Q: What does DFT-r2SCAN give for filled skutterudite SrFe₄Sb₁₂?
A: The magnetization μ_0M (r2SCAN) is 0.00 T.